Simulation summary

crystal	symmetry	functional	lowest zone-centre optic mode frequency (negative when imaginary) [cm^-1]	mean coefficient of linear thermal expansion at T = 300 K [ppm/K]	average Grüneisen parameter at 300 K	C_p at 300 K [J/(mol K)]	S_298.15 [J/(mol K)]
AlGa3P4	P-4m2, #115	PET-OMAD-S (machine-learned potential)	81.59	4.264	0.571	173.60	205.76